Crystal & Space group & Theory & Remark & Magnetic moment [μB/formula unit] \\
\hline
As1 Ca1 Li1 O4 & Cmcm & DFT (r2SCAN) & - & 0.00 \\
K2BaO2 & R-3m & r2SCAN+rVV10 & - & 0.00 \\
Hg2 Mg1 Na1 & P4/mmm & DFT (r2SCAN) & - & 0.00 \\
F8 Li2 Pu1 U1 & I-4 & r2SCAN+U & - & 2.00 \\
Ba1 F4 Ni1 & Cmc21 & hybrid DFT (HSE06) & in its own antiferromagnetic order & 0.00 \\
CoPd3Ni4 & P4/mmm & DFT (r2SCAN) & another spin order may be lower & 6.07 \\
C1 Th2 & R-3m & vdW-DF3-opt2 & - & 0.00 \\
Cd15SnTe16 & I-43m & DFT (r2SCAN) & - & 0.00 \\
C1 Cr1 N1 Ti1 & R3m & hybrid DFT (HSE06) & not the ground state & 2.71 \\
Li4 O6 Os1 & C2/m & DFT (PBE) & - & 0.00 \\
Ca1 Mn1 O6 Ti2 & P42mc & r2SCAN+U & - & 0.00 \\
Ni1 O2 Sb1 & C2221 & v2-sregTM & other calculations of this phase find no net moment & 1.03 \\
Mo1 O6 Sc2 & P42/mnm & hybrid DFT (HSE06) & - & 0.00 \\
Cd1 Ge1 N2 & I-42d & hybrid DFT (HSE06) & - & 0.00 \\
Ge1 Mn2 Ti1 & Fm-3m & DFT (r2SCAN) & - & 4.81 \\
Mn1 O5 Ti2 & C2/c & DFT (r2SCAN) & - & 0.00 \\
Al1 Sn1 Sr1 & P63/mmc & DFT (r2SCAN) & - & 0.00 \\
AlNb3O6 & P63/mcm & DFT (r2SCAN) & - & 0.00 \\
Th3Si2S & Immm & DFT (r2SCAN) & - & 0.00 \\
Fe3 Pd1 & P2/m & BEEF-vdW & another spin order may be lower & 8.56 \\
Hg1 Te2 Zn1 & I-42d & DFT (r2SCAN) & - & 0.00 \\
Na1 O2 V1 & R-3m & hybrid DFT (HSE06) & not the ground state & 2.0 \\
Cl1 Fe1 O3 Sr2 & P4/nmm & r2SCAN+U+rVV10 & - & 0.00 \\
O10 Si3 Sr1 Y2 & P-1 & r2SCAN+rVV10 & - & 0.00 \\
Co1 Ru2 & P-3m1 & DFT (PBEsol) & the magnetic order is undecided & 0.00 \\
Ba2PdO2F2 & I4/mmm & DFT (PBE) & - & 0.00 \\
Cs2 K1 Li2 Se2 Si1 & P-42m & r2SCAN+rVV10 & - & 0.00 \\
Ge1 Li3 Mg1 P3 & Cm & DFT (r2SCAN) & - & 0.00 \\
C1 Ca3 O5 & I4/mcm & DFT (r2SCAN) & - & 0.00 \\
Ba1 N2 O3 Si1 Y2 & Fmmm & PBE0 & - & 0.00 \\
V2Pd4Cu3 & C2/m & DFT (r2SCAN) & - & 0.00 \\
1T-RhTe2 & P-3m1 & r2SCAN+D4 & - & 0.00 \\